## BiLuO4 [C2/c], conduction electrons
HSE06 + SOC results
thermopower at 600 K for a doping level of 1e+18 cm⁻³: -445 uV/K
thermopower at 600 K for a doping level of 1e+19 cm⁻³: -251 uV/K
thermopower at 600 K for a doping level of 1e+20 cm⁻³: -93 uV/K

## Ba2MgGe2O7 [P-421m], electrons
HSE06 + SOC results
thermopower at 600 K for a doping level of 1e+18 cm⁻³: -469 uV/K
thermopower at 600 K for a doping level of 1e+19 cm⁻³: -275 uV/K
thermopower at 600 K for a doping level of 1e+20 cm⁻³: -108 uV/K

## HfNI [R-3m], electrons
HSE06 + SOC results
thermopower at 600 K for a doping level of 1e+18 cm⁻³: -648 uV/K
thermopower at 600 K for a doping level of 1e+19 cm⁻³: -450 uV/K
thermopower at 600 K for a doping level of 1e+20 cm⁻³: -252 uV/K
thermopower at 600 K for a doping level of 1e+21 cm⁻³: -68 uV/K

## InSbS [C2/m], conduction electrons
HSE06 + SOC results
thermopower at 600 K for a doping level of 1e+18 cm⁻³: -444 uV/K
thermopower at 600 K for a doping level of 1e+19 cm⁻³: -252 uV/K
thermopower at 600 K for a doping level of 1e+20 cm⁻³: -104 uV/K

## ordered CuIn0.5Ga0.5S2 [I-4], conduction electrons
HSE06 + SOC results
thermopower at 600 K for a doping level of 1e+18 cm⁻³: -366 uV/K
thermopower at 600 K for a doping level of 1e+19 cm⁻³: -181 uV/K
thermopower at 600 K for a doping level of 1e+20 cm⁻³: -58 uV/K

## AgSbTeO6 [P-31c], conduction electrons
r2SCAN + SOC results
remark: The undoped crystal's own electrons and holes change the coefficient by 10 μV/K or more up to 10¹⁸ per cm³ at 600 K and up to 10¹⁹ at 900 K, and the second set's often at heavier doping and lower temperature too. Those values hang on the gap, and on giving electrons and holes the same relaxation time. r2SCAN usually makes a gap too narrow. HSE06 gives these bands a gap of 1.85 eV
thermopower at 600 K for a doping level of 1e+18 cm⁻³: -425 uV/K
thermopower at 600 K for a doping level of 1e+19 cm⁻³: -255 uV/K
thermopower at 600 K for a doping level of 1e+20 cm⁻³: -94 uV/K

## SrLiAs [Pnma], conduction electrons
r2SCAN + SOC results
thermopower at 600 K for a doping level of 1e+18 cm⁻³: -589 uV/K
thermopower at 600 K for a doping level of 1e+19 cm⁻³: -393 uV/K
thermopower at 600 K for a doping level of 1e+20 cm⁻³: -218 uV/K
thermopower at 600 K for a doping level of 1e+21 cm⁻³: -91 uV/K

## ZnLaSbO [P4/nmm], hole transport
HSE06 + SOC results
thermopower at 600 K for a doping level of 1e+18 cm⁻³: 210 uV/K
thermopower at 600 K for a doping level of 1e+19 cm⁻³: 324 uV/K
thermopower at 600 K for a doping level of 1e+20 cm⁻³: 170 uV/K
thermopower at 600 K for a doping level of 1e+21 cm⁻³: 68 uV/K

## BaCa2MgSi2O8 [P-3m1], holes
r2SCAN + SOC results
thermopower at 600 K for a doping level of 1e+18 cm⁻³: 781 uV/K
thermopower at 600 K for a doping level of 1e+19 cm⁻³: 583 uV/K
thermopower at 600 K for a doping level of 1e+20 cm⁻³: 386 uV/K
thermopower at 600 K for a doping level of 1e+21 cm⁻³: 205 uV/K

## Mg3Si2O9H4 [P31m], hole transport
HSE06 + SOC results
thermopower at 600 K for a doping level of 1e+18 cm⁻³: 813 uV/K
thermopower at 600 K for a doping level of 1e+19 cm⁻³: 615 uV/K
thermopower at 600 K for a doping level of 1e+20 cm⁻³: 416 uV/K
thermopower at 600 K for a doping level of 1e+21 cm⁻³: 218 uV/K

## CrB-type SrSi [Cmcm], holes
r2SCAN + SOC results
remark: The undoped crystal's own electrons and holes change the coefficient by 10 μV/K or more up to 10²¹ per cm³ at 300 K, up to 10²¹ at 600 K and up to 10²¹ at 900 K, and the second set's often at heavier doping and lower temperature too. Those values, of which some even have their sign reversed, hang on the overlap, and on giving electrons and holes the same relaxation time. r2SCAN can close a real gap
thermopower at 600 K for a doping level of 1e+18 cm⁻³: -2 uV/K
thermopower at 600 K for a doping level of 1e+19 cm⁻³: -2 uV/K
thermopower at 600 K for a doping level of 1e+20 cm⁻³: -1 uV/K
thermopower at 600 K for a doping level of 1e+21 cm⁻³: 0 uV/K

## pyrite-type silicon diphosphide, hole transport
r2SCAN + SOC results
remark: The undoped crystal's own electrons and holes change the coefficient by 10 μV/K or more up to 10²¹ per cm³ at 300 K, up to 10²¹ at 600 K and up to 10²¹ at 900 K, and the second set's often at heavier doping and lower temperature too. Those values hang on the overlap, and on giving electrons and holes the same relaxation time. r2SCAN can close a real gap. HSE06 gives these bands no gap
thermopower at 600 K for a doping level of 1e+18 cm⁻³: 13 uV/K
thermopower at 600 K for a doping level of 1e+19 cm⁻³: 13 uV/K
thermopower at 600 K for a doping level of 1e+20 cm⁻³: 14 uV/K
thermopower at 600 K for a doping level of 1e+21 cm⁻³: 14 uV/K

## VNbO5 [Pnma], conduction electrons
HSE06 + SOC results
thermopower at 600 K for a doping level of 1e+18 cm⁻³: -600 uV/K
thermopower at 600 K for a doping level of 1e+19 cm⁻³: -403 uV/K
thermopower at 600 K for a doping level of 1e+20 cm⁻³: -215 uV/K
thermopower at 600 K for a doping level of 1e+21 cm⁻³: -86 uV/K

## ordered Sc0.125Ga0.875N [Cm], conduction electrons
HSE06 + SOC results
thermopower at 600 K for a doping level of 1e+18 cm⁻³: -390 uV/K
thermopower at 600 K for a doping level of 1e+19 cm⁻³: -201 uV/K
thermopower at 600 K for a doping level of 1e+20 cm⁻³: -65 uV/K

## Li5NCl2 [R-3m], electrons
r2SCAN + SOC results
thermopower at 600 K for a doping level of 1e+18 cm⁻³: -594 uV/K
thermopower at 600 K for a doping level of 1e+19 cm⁻³: -396 uV/K
thermopower at 600 K for a doping level of 1e+20 cm⁻³: -209 uV/K
thermopower at 600 K for a doping level of 1e+21 cm⁻³: -72 uV/K

## RuBiTe [P21/c], hole transport
r2SCAN + SOC results
remark: The undoped crystal's own electrons and holes change the coefficient by 10 μV/K or more up to 10¹⁹ per cm³ at 600 K and up to 10²⁰ at 900 K, and the second set's often at heavier doping and lower temperature too. Those values, of which some even have their sign reversed, hang on the gap, and on giving electrons and holes the same relaxation time. r2SCAN usually makes a gap too narrow. HSE06 gives these bands a gap of 0.76 eV
thermopower at 600 K for a doping level of 1e+18 cm⁻³: 70 uV/K
thermopower at 600 K for a doping level of 1e+19 cm⁻³: 383 uV/K
thermopower at 600 K for a doping level of 1e+20 cm⁻³: 247 uV/K
thermopower at 600 K for a doping level of 1e+21 cm⁻³: 111 uV/K

## VPbO3Cl [Pnma], conduction electrons
HSE06 + SOC results
thermopower at 600 K for a doping level of 1e+18 cm⁻³: -725 uV/K
thermopower at 600 K for a doping level of 1e+19 cm⁻³: -526 uV/K
thermopower at 600 K for a doping level of 1e+20 cm⁻³: -328 uV/K
thermopower at 600 K for a doping level of 1e+21 cm⁻³: -129 uV/K

## KSb2 [C2/m], holes
HSE06 + SOC results
thermopower at 600 K for a doping level of 1e+18 cm⁻³: 598 uV/K
thermopower at 600 K for a doping level of 1e+19 cm⁻³: 465 uV/K
thermopower at 600 K for a doping level of 1e+20 cm⁻³: 268 uV/K
thermopower at 600 K for a doping level of 1e+21 cm⁻³: 77 uV/K

## Sr2BaAs4 [Fdd2], hole transport
r2SCAN + SOC results
remark: The undoped crystal's own electrons and holes change the coefficient by 10 μV/K or more up to 10¹⁸ per cm³ at 600 K and up to 10¹⁹ at 900 K, and the second set's often at heavier doping and lower temperature too. Those values, of which some even have their sign reversed, hang on the gap, and on giving electrons and holes the same relaxation time. r2SCAN usually makes a gap too narrow. HSE06 gives these bands a gap of 1.11 eV
thermopower at 600 K for a doping level of 1e+18 cm⁻³: 687 uV/K
thermopower at 600 K for a doping level of 1e+19 cm⁻³: 527 uV/K
thermopower at 600 K for a doping level of 1e+20 cm⁻³: 330 uV/K
thermopower at 600 K for a doping level of 1e+21 cm⁻³: 139 uV/K

## MgBeSi2As4 [I-4], electrons
r2SCAN + SOC results
thermopower at 600 K for a doping level of 1e+18 cm⁻³: -553 uV/K
thermopower at 600 K for a doping level of 1e+19 cm⁻³: -360 uV/K
thermopower at 600 K for a doping level of 1e+20 cm⁻³: -200 uV/K
thermopower at 600 K for a doping level of 1e+21 cm⁻³: -87 uV/K

## Sr3Ag2Sc2O5S2 [I4/mmm], holes
HSE06 + SOC results
thermopower at 600 K for a doping level of 1e+18 cm⁻³: 676 uV/K
thermopower at 600 K for a doping level of 1e+19 cm⁻³: 478 uV/K
thermopower at 600 K for a doping level of 1e+20 cm⁻³: 280 uV/K
thermopower at 600 K for a doping level of 1e+21 cm⁻³: 89 uV/K

## TiHf2O6 [P42/mnm], hole transport
HSE06 + SOC results
thermopower at 600 K for a doping level of 1e+18 cm⁻³: 668 uV/K
thermopower at 600 K for a doping level of 1e+19 cm⁻³: 470 uV/K
thermopower at 600 K for a doping level of 1e+20 cm⁻³: 275 uV/K
thermopower at 600 K for a doping level of 1e+21 cm⁻³: 105 uV/K

## α-tungsten monocarbide, conduction electrons
r2SCAN + SOC results
remark: The undoped crystal's own electrons and holes change the coefficient by 10 μV/K or more up to 10²¹ per cm³ at 300 K, up to 10²¹ at 600 K and up to 10²¹ at 900 K, and the second set's often at heavier doping and lower temperature too. Those values, of which some even have their sign reversed, hang on the overlap, and on giving electrons and holes the same relaxation time. r2SCAN can close a real gap. HSE06 gives these bands no gap
thermopower at 600 K for a doping level of 1e+18 cm⁻³: 22 uV/K
thermopower at 600 K for a doping level of 1e+19 cm⁻³: 22 uV/K
thermopower at 600 K for a doping level of 1e+20 cm⁻³: 21 uV/K
thermopower at 600 K for a doping level of 1e+21 cm⁻³: 15 uV/K

## C6H16N2O10Te2V2 [P-1], conduction electrons
HSE06 + SOC results
thermopower at 600 K for a doping level of 1e+18 cm⁻³: -725 uV/K
thermopower at 600 K for a doping level of 1e+19 cm⁻³: -527 uV/K
thermopower at 600 K for a doping level of 1e+20 cm⁻³: -327 uV/K
thermopower at 600 K for a doping level of 1e+21 cm⁻³: -122 uV/K

## HfCu2SeS2 [C2/m], hole transport
r2SCAN + SOC results
remark: The undoped crystal's own electrons and holes change the coefficient by 10 μV/K or more up to 10¹⁹ per cm³ at 900 K, and the second set's often at heavier doping and lower temperature too. Those values hang on the gap, and on giving electrons and holes the same relaxation time. r2SCAN usually makes a gap too narrow
thermopower at 600 K for a doping level of 1e+18 cm⁻³: 649 uV/K
thermopower at 600 K for a doping level of 1e+19 cm⁻³: 453 uV/K
thermopower at 600 K for a doping level of 1e+20 cm⁻³: 271 uV/K
thermopower at 600 K for a doping level of 1e+21 cm⁻³: 135 uV/K

## indium sesquiselenide (In2Se3) [Cc], conduction electrons
r2SCAN + SOC results
thermopower at 600 K for a doping level of 1e+18 cm⁻³: -344 uV/K
thermopower at 600 K for a doping level of 1e+19 cm⁻³: -164 uV/K
thermopower at 600 K for a doping level of 1e+20 cm⁻³: -54 uV/K

## K2NiAs2 [Cmcm], holes
HSE06 + SOC results
thermopower at 600 K for a doping level of 1e+18 cm⁻³: 731 uV/K
thermopower at 600 K for a doping level of 1e+19 cm⁻³: 532 uV/K
thermopower at 600 K for a doping level of 1e+20 cm⁻³: 332 uV/K
thermopower at 600 K for a doping level of 1e+21 cm⁻³: 122 uV/K

## HfCu2Se3 [C2/m], conduction electrons
HSE06 + SOC results
thermopower at 600 K for a doping level of 1e+18 cm⁻³: -587 uV/K
thermopower at 600 K for a doping level of 1e+19 cm⁻³: -390 uV/K
thermopower at 600 K for a doping level of 1e+20 cm⁻³: -202 uV/K
thermopower at 600 K for a doping level of 1e+21 cm⁻³: -44 uV/K

## chalcostibite-type copper antimony diselenide, conduction electrons
HSE06 + SOC results
thermopower at 600 K for a doping level of 1e+18 cm⁻³: -674 uV/K
thermopower at 600 K for a doping level of 1e+19 cm⁻³: -476 uV/K
thermopower at 600 K for a doping level of 1e+20 cm⁻³: -283 uV/K
thermopower at 600 K for a doping level of 1e+21 cm⁻³: -110 uV/K

## BaSrZr2O6 [Cmmm], electrons
r2SCAN + SOC results
thermopower at 600 K for a doping level of 1e+18 cm⁻³: -591 uV/K
thermopower at 600 K for a doping level of 1e+19 cm⁻³: -395 uV/K
thermopower at 600 K for a doping level of 1e+20 cm⁻³: -213 uV/K
thermopower at 600 K for a doping level of 1e+21 cm⁻³: -86 uV/K

## Sr2Ti7O16 [R-3], holes
r2SCAN + SOC results
thermopower at 600 K for a doping level of 1e+18 cm⁻³: 799 uV/K
thermopower at 600 K for a doping level of 1e+19 cm⁻³: 600 uV/K
thermopower at 600 K for a doping level of 1e+20 cm⁻³: 403 uV/K
thermopower at 600 K for a doping level of 1e+21 cm⁻³: 209 uV/K

## NiTiGe [Pnma], conduction electrons
r2SCAN + SOC results
remark: The undoped crystal's own electrons and holes change the coefficient by 10 μV/K or more up to 10²⁰ per cm³ at 300 K, up to 10²¹ at 600 K and up to 10²¹ at 900 K, and the second set's often at heavier doping and lower temperature too. Those values hang on the overlap, and on giving electrons and holes the same relaxation time. HSE06 gives these bands no gap
thermopower at 600 K for a doping level of 1e+18 cm⁻³: -33 uV/K
thermopower at 600 K for a doping level of 1e+19 cm⁻³: -34 uV/K
thermopower at 600 K for a doping level of 1e+20 cm⁻³: -40 uV/K
thermopower at 600 K for a doping level of 1e+21 cm⁻³: -76 uV/K